Calculated properties

Calculations on orthorhombic Ac2PtZn3 [Pmm2] with r²SCAN yield an unscreened plasma energy of the conduction electrons of 3.85 eV, a smallest principal Drude plasma energy ħω_p of 3.45 eV, a plasmonic quality factor −ε1/ε2 at 633 nm of 1.1, an opaque-surface solar absorptance α_sol of 31 %, a T_lum (film thickness 10 nm) of 41 % and a mean ε2 over 800–2500 nm (interband only, no Drude term) of 56.
With r²SCAN with HSE06 band edges, we obtain for Rh2Si on a β-Ga2O3(100) substrate (remark: this method failed its lab check) an Ec − EF at the interface of 0.75 eV and an EF − Ev at the interface of 3.44 eV.